First-principles data

Q: What does r²SCAN give for LiYHf₂N₄ (space group Cmcm, #63)?
A: The distance to the next valence band is 0.06 eV.

Task: estimate the r²SCAN+rVV10 result for Na₅I₄Cl (space group I4/mmm, #139).
Answer: distance to the next valence band 0.00 eV

Task: estimate the r²SCAN+rVV10 result for BaAgP (space group I4₁md, #109).
Answer: distance to the next valence band 0.28 eV

Q: What does r²SCAN give for LuIn(BO3)2 (space group R-3)?
A: The distance to the next valence band is 0.27 eV.

Q: What does r²SCAN give for Sr3(SeO3)2Cl2 (space group C2)?
A: The distance to the next valence band is 0.63 eV.

Q: What does r²SCAN+rVV10 give for Li₂Tl₃Br₅ (space group Immm, #71)?
A: The distance to the next valence band is 0.07 eV.

Q: What does r²SCAN give for SrSF (space group C2/m, #12)?
A: The distance to the next valence band is 0.16 eV.

Q: What does r²SCAN+rVV10 give for Ba4N2HI (space group R-3m)?
A: The distance to the next valence band is 0.03 eV.

Task: estimate the r²SCAN+rVV10 result for C₂₆H₁₉N₃O₆ (space group C2, #5).
Answer: distance to the next valence band 0.27 eV

Q: What does r²SCAN+rVV10 give for C₁₀H₁₈BaN₂O₁₈ (space group C2/m, #12)?
A: The distance to the next valence band is 0.02 eV.

Task: estimate the r²SCAN+rVV10 result for SnC5ONH4SCl (space group P-1).
Answer: distance to the next valence band 0.14 eV

Task: estimate the r²SCAN+rVV10 result for CsScP2S7 (space group C2).
Answer: distance to the next valence band 0.16 eV

Q: What does r²SCAN give for RaGa2O4 (space group P6322)?
A: The distance to the next valence band is 0.00 eV.

Q: What does r²SCAN give for CaLaB₅O₁₀ (space group P2₁/c, #14)?
A: The distance to the next valence band is 0.00 eV.

Task: estimate the r²SCAN+rVV10 result for Tl₂BaBe₂F₈ (space group R3̄m, #166).
Answer: distance to the next valence band 0.01 eV

Q: What does r²SCAN give for Li2HgGeF8 (space group C2/m)?
A: The distance to the next valence band is 1.13 eV.